DFT results

ScTiAu2 [Pmma] | SevenNet-l3i5 (machine-learned potential) | mean atomic volume: 19 Å³ per atom
Sr5Pa5O18 [P-1, #2] | DFT (r2SCAN) | density of states at the Fermi level: 0.30 per eV per atom
Sc3MgGa [Cmcm, #63] | DFT (r2SCAN) | free-carrier plasma frequency: 2.17 eV | rms electron group velocity at E_F: 2.31 ×10⁵ m/s | ρ_0λ product: 26.2 ×10⁻¹⁶ Ω m² | smallest principal plasma frequency: 1.91 eV | ω_p,max: 2.43 eV | resistivity–mean free path product along the best axis: 21.2 ×10⁻¹⁶ Ω m²
Ca3Al2Sb4 [Pnnm, #58] | r2SCAN+rVV10 | shear modulus: 27.3 GPa | Young modulus: 67.8 GPa | Poisson's ratio: 0.24 | ρ_calc: 4.22 g/cc | bulk modulus (K): 42.3 GPa | A_U: 0.42
V2MoF8 [C2/m], at 600 K | r2SCAN+U | heat-carrier mean free path (median): 10 nm | median v_g (heat carriers): 2.6 km s⁻¹ | median lifetime of heat-carrying phonons: 3.8 ps
C2BrNO [P-1, #2] | SevenNet-0+D3(BJ) (machine-learned potential) (remark: doubtful: it relaxed to a cell whose proportions differ from the given one's by over 8%) | mean atomic volume: 18 Å³ per atom
GdAt2Br [C2/m] | r2SCAN+rVV10 | 300 K effective density of valence-band states N_V: 2.7e+19 cm^-3 | valence-band separation E_v1 − E_v2 within the VBM spin channel: 0.49 eV
C7H11LaN10O6 [I212121] | r2SCAN+rVV10 | heat of formation: -0.6 eV/atom
Ba2NiPd3Sn4 [P-4m2] | DFT (r2SCAN) | energy width ΔE of the hyperbolic window: 0.00 eV | mean ε2 over 800–2500 nm (interband only, no Drude term): 35
KSn [I41/acd] | DFT (r2SCAN) | m*_DOS (electrons): 1.5 m₀ | 300 K effective density of conduction-band states N_C: 4.4e+19 cm^-3 | spacing of the two lowest CBs: 0.00 eV | hole effective mass: 0.63 m₀ | hole DOS mass m_dh: 0.52 m₀ | 300 K effective density of valence-band states N_V: 9.5e+18 cm^-3
Ir(111)–polar orthorhombic hafnia-structured ZrO2(110) interface | r2SCAN+rVV10 (remark: this method failed a lab check: a work of adhesion's change between two substrates) | work of separation (WoS): 1.87 J/m^2 | adhesion work (no more than twice the surface energy of the metal): 1.87 J/m^2 | equilibrium contact angle: 111 deg
Cu2InGaSe4 [I-4] | r2SCAN with spin–orbit coupling (remark: The undoped crystal's own electrons and holes change the coefficient by 10 μV/K or more up to 10¹⁹ per cm³ at 600 K and up to 10²⁰ at 900 K, and the second set's often at heavier doping and lower temperature too. Those values, of which some even have their sign reversed, hang on the gap, and on giving electrons and holes the same relaxation time. r2SCAN usually makes a gap too narrow. HSE06 gives these bands a gap of 1.03 eV) | 300 K thermoelectric power (TEP) without doping: -382 μV/K | 600 K thermoelectric power (TEP) without doping: -182 μV/K | 900 K thermoelectric power (TEP) without doping: -123 μV/K